Computed values

BaPtGa3 [Cmcm] by r2SCAN => reflectance (450 nm) 45 %, reflectance (550 nm) 55 %, reflectance (633 nm) 63 %, reflectance (650 nm) 64 %
Al<sub>2</sub>MgO<sub>4</sub> [P3m1], temperature: 300 K by r2SCAN => frequency below which heat is carried in 100 nm grains (50%) 142 cm-1, frequency below which heat is carried in 100 nm grains (90%) 278 cm-1
MgS<sub>2</sub>Zn [P3m1], at 4 GPa by MS2 => calculated smallest direct gap 3.115 eV
O<sub>4</sub>SnZn<sub>2</sub> [Cmmm], nickel substitutional on tin by HSE06 (remark: further charges may be stable) => transition level above valence band (0/-1) 0.68 eV, transition level below conduction band (0/-1) 1.80 eV, transition level above valence band (-1/-2) 1.74 eV, transition level below conduction band (-1/-2) 0.74 eV
rhombohedral ClOY by r2SCAN+rVV10 and r2SCAN => hole Frohlich coupling 4.75, hole polaron binding 276 meV, mean longitudinal polar phonon 54 meV
C8H6I4 [P-1] by PET-OMAD-S+D3(BJ) (machine-learned potential) => lowest optical phonon at the zone centre (negative if imaginary) 38.06 cm⁻¹
CoMg<sub>2</sub>Sn<sub>2</sub> [P2<sub>1</sub>/m] by r2SCAN => elastic constant (C44) 42.2 GPa, elastic constant (C55) 13.4 GPa, elastic constant (C66) 20.5 GPa, elastic constant (C15) 6.3 GPa, elastic constant (C25) 3.4 GPa, elastic constant (C35) -2.1 GPa
Ca<sub>2</sub>GaNi<sub>9</sub> [Cmmm] by r2SCAN => bulk modulus 136 GPa
Sc2Sb [P4/nmm] by r2SCAN => Curie temperature 118 K, mean field temperature 215 K, Curie Weiss temperature 215 K, magnon bandwidth 697 meV
ZrPdGa [P63/mmc] by optB88-vdW => calculated band gap 0.00 eV
PdPt<sub>6</sub>Rh<sub>5</sub> [Immm] by r2SCAN => states at the Fermi level 1.51 per eV per atom
Fe<sub>7</sub>Pd [Pmmm] by r2SCAN (remark: without LO-TO splitting) => top optical phonon 295 cm-1